Computed values

* F6PbRb2Tl (space group C2, No. 5): r2SCAN meta-GGA ΔE_hull 95 meV atom⁻¹, E_coh 3.65 eV per atom, calculated density 5.69 g/cm3, spin-orbit-corrected formation energy per atom -2.428 eV per atom